C18H8N4Se2Te2 (space group P-1)
functional: r²SCAN+rVV10
formation energy from the elements: 0.33 eV per atom